Calculated properties

cubic MoMnFeAl (F4̄3m) | DFT-PBEsol | unit cell volume (Z = 4): 194.3 Å³
orthorhombic V₄SiC₂ (Cmcm) | DFT-r2SCAN | unit cell volume (28 atoms): 303.8 Å³ | volume per atom: 10.85 Å³